Calculated properties

- face-centered cubic Pt(111)/MAX-phase V<sub>2</sub>GaC(0001) interface: r2SCAN+rVV10 separation work 6.74 J m-2, shortest interatomic distance across the interface 2.62 Å, interfacial contact potential 0.826 eV
- manganese selenide (space group P4/nmm, tetragonal): r2SCAN+rVV10 B<sub>0</sub> 24 GPa
- beta-tantalum oxynitride, silicon atom occupying a nitrogen lattice site: r2SCAN with HSE06 band edges number of singly occupied orbitals in the +3 charge state 0.00, number of singly occupied orbitals in the +2 charge state 1, number of singly occupied orbitals in the +1 charge state 2, number of singly occupied orbitals in the 0 charge state 1
- Rb<sub>2</sub>MnI<sub>2</sub>Cl<sub>4</sub> (space group I4/mmm, tetragonal): r2SCAN+U+rVV10 magnetic ordering temperature in the mean-field approximation 826 K, Curie–Weiss temperature 826 K, energy width of the spin-wave spectrum 285 meV
- TaTiC (space group R3m, rhombohedral): GGA-PBEsol E<sub>form</sub> -0.63 eV atom⁻¹
- Sc<sub>5</sub>Ni<sub>2</sub>Pd (space group I4/mcm, tetragonal): r²SCAN average Bader volume of Sc 13.1 Å³, average Bader volume of Ni 24.4 Å³, average Bader volume of Pd 34.5 Å³
- TiCoPt(112) surface (space group P4/nmm, tetragonal): r²SCAN surface formation energy 1.99 J m-2
- Mg<sub>6</sub>PdAu (space group I4/mmm, tetragonal): r²SCAN asymmetry parameter of the electric field gradient at Pd 0.00